According to DFT-r2SCAN, tetragonal La₄Y₂O₆Te₃ (I4/mmm) has a cell volume (30 atoms) of 640.8 Å³.
According to vdW-DF3-opt2, orthorhombic Cu₂SiSe₃ (Cmc2₁) has a cell volume of 498.5 Å³, a number of formula units Z of 4 and a volume per atom of 20.77 Å³.
According to r²SCAN+rVV10, chalcopyrite-type zinc tin antimonide has a cell volume of 497.0 Å³ and a number of atoms in the cell of 16.
According to DFT-PBE, La2LuAl3O9 (P-3m1) has a cell volume (Z = 1) of 161.3 Å³ and a volume per atom of 10.75 Å³.
According to GFN1-xTB (tight binding), tetragonal germanium (Ge) (P4₃2₁2) has a cell volume (12 atoms) of 268.3 Å³.
At the MACE-MPA-0 (machine-learned potential) level, SrCO3 (R3m) shows a cell volume (hexagonal axes) of 205.0 Å³, a number of atoms in the cell of 15 and a volume per atom of 13.67 Å³.
At the vdW-DF3-opt1 level, orthorhombic KIn₂Br₃ (Immm) shows a cell volume of 414.4 Å³ and a number of atoms in the cell of 12.
According to PET-OMat-S (machine-learned potential), trigonal Pb₃S₂Se (P3̄m1) has a cell volume (12 atoms) of 336.2 Å³.
According to DFT-PBE, cubic BZO has a cell volume (5 atoms) of 76.71 Å³.
At the DFT-r2SCAN level, YScTa2Ir4Sb4 (Pm) shows a cell volume of 251.2 Å³ and a number of formula units Z of 1.
At the GFN1-xTB (tight binding) level, wurtzite boron phosphide (P6₃mc) shows a cell volume of 47.93 Å³, a number of atoms in the cell of 4 and a volume per atom of 11.98 Å³.
According to DFT-r2SCAN, cubic MgAg₂Zn (Fm3̄m) has a cell volume of 264.8 Å³, a number of formula units Z of 4 and a volume per atom of 16.55 Å³.